C8H5NO5 (space group P21/c, monoclinic); HSE; computed least direct gap 3.06 eV; computed band gap with spin-orbit coupling 3.04 eV
MoTlOCl4 (space group C2), -1.5% biaxial strain in the (100) plane; r2SCAN+rVV10; lowest optical phonon at the zone centre (negative if imaginary) 39.19 cm⁻¹